Formula, Symmetry, Functional, Result
DyPd2Ga, P63/mmc, PBE, volume of the unit cell 151.7 Å³; number of formula units Z 2
Ca8Mg, I4/mmm, r2SCAN, volume of the unit cell (18 atoms) 723.1 Å³
Co3B, Pnma, SevenNet-l3i5 (machine-learned potential), volume of the unit cell (16 atoms) 150.3 Å³; volume per atom 9.396 Å³
Sn2CGe, R3m, PET-OMAD-S (machine-learned potential), volume of the unit cell (hexagonal axes) 259.4 Å³; number of atoms in the cell 12
zinc-blende GaSb, -, vdW-DF-C09, volume of the unit cell (Z = 4) 234.9 Å³; volume per atom 29.36 Å³
Fe2EuAs2, I4/mmm, r2SCAN, volume of the unit cell (10 atoms) 190.9 Å³
AlCoEu, Pnma, PBE+U, volume of the unit cell (12 atoms) 236.6 Å³
SnGeC, P3m1, rVV10, volume of the unit cell 246.3 Å³; number of formula units Z 4